Simulation summary

AcCsF<sub>4</sub> [No. 123]
functional: r²SCAN
G: 23.4 GPa
modulus of elasticity in tension: 60.9 GPa
transverse contraction ratio: 0.30
calculated density: 5.71 g/cm^3
bulk modulus: 50.4 GPa
universal anisotropy index A^U: 0.39

Hf3Pd4Bi4 [I-42m]
functional: r²SCAN
G: 38.6 GPa
modulus of elasticity in tension: 103 GPa
transverse contraction ratio: 0.33
calculated density: 11.3 g/cm^3
bulk modulus: 103 GPa
universal anisotropy index A^U: 0.23

Ag<sub>3</sub>Ba<sub>2</sub>GaZn<sub>4</sub> [No. 115]
functional: r²SCAN
G: 10.4 GPa
modulus of elasticity in tension: 29.2 GPa
transverse contraction ratio: 0.40
calculated density: 6.71 g/cm^3
bulk modulus: 50.7 GPa
universal anisotropy index A^U: 3.6

GeMn<sub>2</sub>O<sub>6</sub> [No. 162]
functional: r²SCAN
G: 150 GPa
modulus of elasticity in tension: 377 GPa

Sr2Rh5B4 [Fmmm]
functional: r²SCAN
G: 87 GPa
modulus of elasticity in tension: 221 GPa

Ag<sub>2</sub>Au<sub>3</sub>Rb [No. 65]
functional: r²SCAN
G: 26 GPa
modulus of elasticity in tension: 70 GPa

B<sub>2</sub>Fe<sub>2</sub>K<sub>2</sub>O<sub>7</sub> [No. 150]
functional: r2SCAN+U
G: 18.3 GPa
modulus of elasticity in tension: 48.6 GPa
transverse contraction ratio: 0.33
calculated density: 2.82 g/cm^3
bulk modulus: 45.3 GPa
universal anisotropy index A^U: 1.2

AgAsSe<sub>2</sub> [No. 2]
functional: GGA-PBEsol
G: 11 GPa
modulus of elasticity in tension: 28 GPa

PtSrZn [No. 187]
functional: r²SCAN
G: 24.4 GPa
modulus of elasticity in tension: 65.2 GPa
transverse contraction ratio: 0.33
calculated density: 8.16 g/cm^3
bulk modulus: 60.4 GPa
universal anisotropy index A^U: 0.45

GaLaRh<sub>2</sub> [No. 59]
functional: r²SCAN
G: 28.3 GPa
modulus of elasticity in tension: 77.4 GPa
transverse contraction ratio: 0.37
calculated density: 8.86 g/cm^3
bulk modulus: 97.3 GPa
universal anisotropy index A^U: 0.83

ZrRuRhGa [F-43m]
functional: r²SCAN
G: 98.2 GPa
modulus of elasticity in tension: 254 GPa
transverse contraction ratio: 0.29
calculated density: 9.86 g/cm^3
bulk modulus: 206 GPa
universal anisotropy index A^U: 0.00

Mg2Pt9Zn [P4/mmm]
functional: r²SCAN
G: 82.6 GPa
modulus of elasticity in tension: 220 GPa
transverse contraction ratio: 0.33
calculated density: 17.2 g/cm^3
bulk modulus: 214 GPa
universal anisotropy index A^U: 0.60

Ti8ON7 [Fm-3m]
functional: r²SCAN
G: 186 GPa
modulus of elasticity in tension: 458 GPa

MgO<sub>3</sub>V [No. 2]
functional: r2SCAN+U
G: 90 GPa

NaNbO<sub>5</sub>Si [No. 33]
functional: r²SCAN
G: 48 GPa
modulus of elasticity in tension: 110 GPa

V2MoAl [Ama2]
functional: r²SCAN
G: 74.4 GPa
modulus of elasticity in tension: 197 GPa
transverse contraction ratio: 0.33
calculated density: 6.59 g/cm^3
bulk modulus: 188 GPa
universal anisotropy index A^U: 0.39

GeTi<sub>2</sub> [No. 129]
functional: r²SCAN
G: 58.4 GPa
modulus of elasticity in tension: 152 GPa
transverse contraction ratio: 0.30
calculated density: 5.70 g/cm^3
bulk modulus: 128 GPa
universal anisotropy index A^U: 3.8

Ba3Ag2Zn4 [C2/m]
functional: r²SCAN
G: 8.9 GPa
modulus of elasticity in tension: 24.6 GPa
transverse contraction ratio: 0.38
calculated density: 5.71 g/cm^3
bulk modulus: 31.8 GPa
universal anisotropy index A^U: 0.29

MgSTeZn [No. 160]
functional: r2SCAN+rVV10
G: 22 GPa
modulus of elasticity in tension: 57 GPa

Li3SbS4 [I-42m]
functional: r²SCAN
G: 14.3 GPa
modulus of elasticity in tension: 37.2 GPa
transverse contraction ratio: 0.30
calculated density: 2.58 g/cm^3
bulk modulus: 31.5 GPa
universal anisotropy index A^U: 1.1

CsLaO2 [R-3m]
functional: r²SCAN
G: 34 GPa
modulus of elasticity in tension: 87 GPa

FLa<sub>3</sub>N<sub>4</sub>Si [No. 62]
functional: r²SCAN
G: 65.4 GPa
modulus of elasticity in tension: 169 GPa
transverse contraction ratio: 0.29
calculated density: 6.51 g/cm^3
bulk modulus: 134 GPa
universal anisotropy index A^U: 0.26

BaCdFSb [No. 129]
functional: r2SCAN+rVV10
G: 24 GPa
modulus of elasticity in tension: 60 GPa

CsO<sub>3</sub>P [No. 14]
functional: r²SCAN
G: 11 GPa
modulus of elasticity in tension: 30 GPa